{"formula": "Ga₄AlInN₆", "sg": "Cmmm", "xc": "PBEsol", "remark": "doubtful: the gap is so narrow that the bands may be crossed or inverted", "calculated band gap [eV]": 0.1}
{"formula": "cubic magnesium sulfide (100)/perovskite yttrium chromite (100) heterostructure, coincidence cell 3", "xc": "r²SCAN+rVV10 with HSE06 band edges", "valence offset (film less substrate) [eV]": 0.965, "conduction offset (film less substrate) [eV]": 0.367}
{"formula": "CaY₂Bi₂HfO₄", "sg": "Amm2", "xc": "r²SCAN", "formation energy [eV per atom]": -2.8}
{"formula": "Ce₂PH₄", "sg": "R3̄m", "xc": "r²SCAN", "band centre from the Fermi level (filled shells, H 1s) [eV]": -3.47}
{"formula": "Ti₂AlSn", "sg": "P4/mmm", "xc": "r²SCAN", "interband ε2 (0.5 eV)": 76, "interband ε2 (0.75 eV)": 43, "interband ε2 (1 eV)": 28, "interband ε2 (1.25 eV)": 23, "interband ε2 (1.5 eV)": 18, "interband ε2 (2 eV)": 14}
{"formula": "MgZnSe₂", "sg": "Cm", "xc": "r²SCAN+rVV10", "mean phonon frequency (Mg) [cm-1]": 257, "mean phonon frequency (Zn) [cm-1]": 144, "mean phonon frequency (Se) [cm-1]": 149}
{"formula": "ZrMnRh₄Zn₂", "sg": "P4/mmm", "xc": "r²SCAN", "magnetic moment [μB per atom]": 0.0}
{"formula": "Ba4Si2Te5Se3", "sg": "P1", "xc": "r²SCAN+rVV10 and r²SCAN", "largest longitudinal e [C/m²]": 0.09, "largest longitudinal d [pC/N]": 2.5, "largest shear d [pC/N]": 4.2, "size of hydrostatic d [pC/N]": 0.7, "largest longitudinal g [mV m/N]": 23.7, "largest thickness coupling k2 [%]": 0.1}